Simulation summary

- CuPd3As (P2_1/m, monoclinic): DFT-r2SCAN Bader partial charge averaged over Pd sites -0.12 e, Bader partial charge averaged over Cu sites 0.22 e, Bader partial charge averaged over As sites 0.13 e
- AlIn2ScN4 (R-3m, rhombohedral): PET-OMat-S (machine-learned potential) G_Hill 102.1 GPa, Hill-averaged Young's modulus 257.1 GPa, elastic stiffness c11 332.6 GPa, elastic stiffness c12 123.1 GPa, elastic stiffness c13 81.04 GPa, elastic stiffness c33 368.9 GPa